Task: estimate the PET-OMat-S (machine-learned potential) result for Mg2Hf2Zn3Cd intermetallic (Fmmm).
Answer: unit-cell volume 600.2 Å³, number of formula units Z 4 and volume per atom 18.76 Å³

Task: estimate the OFR2 result for Nb2Al intermetallic (I4/mmm).
Answer: unit-cell volume 102.7 Å³ and number of formula units Z 2

Q: What does PBEsol+D3 give for KZnSO4F (C2/c)?
A: The conventional cell volume (Z = 4) is 406.7 Å³.

Task: estimate the DFT (r2SCAN) result for Tm2GaAs2 (thulium gallium arsenide) (P4/nmm).
Answer: cell volume V 221.7 Å³, number of formula units Z 2 and volume per atom 22.17 Å³

Q: What does BLYP give for HfPdCuSn intermetallic (F-43m)?
A: The cell volume is 294.0 Å³ and the number of atoms in the cell is 16.

Q: What does hybrid DFT (HSE06) give for Ti6HfSiC4 (P-6m2)?
A: The volume of the conventional unit cell is 152.1 Å³, the number of atoms in the cell is 12 and the volume per atom is 12.68 Å³.

Task: estimate the r2SCAN+rVV10 result for Ge2S3 (Pnma).
Answer: unit cell volume (Z = 4) 414.0 Å³

Task: estimate the SevenNet-l3i5 (machine-learned potential) result for Ta2Ru3C2N3 (P3m1).
Answer: conventional cell volume (10 atoms) 115.9 Å³

Task: estimate the MACE-MPA-0+D3(BJ) (machine-learned potential) result for ordered BaZr0.5Ti0.5O3 (Fm-3m).
Answer: cell volume V 558.3 Å³ and number of atoms in the cell 40

Q: What does DFT-PBEsol give for Ag3PTe2S2 (Pc)?
A: The cell volume V is 401.9 Å³ and the number of formula units Z is 2.

Q: What does DFT (r2SCAN) give for CaCu5-type YCu5?
A: The unit cell volume (Z = 1) is 87.18 Å³.

Q: What does DFT (r2SCAN) give for CsRbZn2P2 (P-3m1)?
A: The cell volume (6 atoms) is 163.3 Å³.

Q: What does DFT (r2SCAN) give for Ba2Pd2Al intermetallic (C2/c)?
A: The unit cell volume (Z = 4) is 544.4 Å³.

Task: estimate the HISS+SOC result for BaCaSb (barium calcium antimonide) (I4/mmm).
Answer: cell volume 456.8 Å³ and number of atoms in the cell 12

Task: estimate the DFT-PBE result for W2Cr2P3N (P3m1).
Answer: volume of the unit cell (8 atoms) 101.3 Å³ and volume per atom 12.66 Å³

Task: estimate the PET-MAD-S 1.6+D3(BJ) (machine-learned potential) result for La2WN4 (Fddd).
Answer: volume of the conventional unit cell (56 atoms) 940.8 Å³

Q: What does SevenNet-0 (machine-learned potential) give for monoclinic NiWO4?
A: The unit cell volume (Z = 2) is 134.6 Å³.

Task: estimate the DFT (LDA) result for MgHgZn2O4 (P3m1).
Answer: unit cell volume 99.55 Å³ and number of formula units Z 1

Task: estimate the DFT (LDA) result for LuInC3N6 (R3c).
Answer: unit cell volume (hexagonal axes, 66 atoms) 937.0 Å³

Q: What does DFT (r2SCAN) give for Pd2GaSi (palladium gallium silicide) (P21)?
A: The unit-cell volume is 115.0 Å³, the number of formula units Z is 2 and the volume per atom is 14.37 Å³.

Q: What does CHGNet 0.3.0+D3(BJ) (machine-learned potential) give for CoZnTe2 (cobalt zinc telluride) (P-4m2)?
A: The conventional cell volume is 98.00 Å³, the number of atoms in the cell is 4 and the volume per atom is 24.50 Å³.

Q: What does DFT (r2SCAN) give for Li3RhPa2Se6 (lithium rhodium protactinium selenide) (C2/m)?
A: The volume of the conventional unit cell (24 atoms) is 509.8 Å³.

Task: estimate the DFT-PBEsol result for Mo2IrRh intermetallic (P4/mmm).
Answer: volume of the conventional unit cell (4 atoms) 57.58 Å³

Task: estimate the r2SCAN+rVV10 result for BaInGeH (R3m).
Answer: volume of the conventional unit cell (hexagonal axes, Z = 6) 582.7 Å³